Calculated properties

Formula & Space group & Method & Conventional cell volume [Å³] & Number of formula units Z \\
\hline
SnGe & P6$_{3}$mc & PET-OMat-S (machine-learned potential) & 120.3 & 2 \\